DFT results

We ran r2SCAN, with a core hole on Li9Al10O19 (R3) (element: O) and found that its mean O 1s BE (with core hole) is 533.43 eV and its span of 1s XPS binding energies over all oxygen sites is 0.83 eV.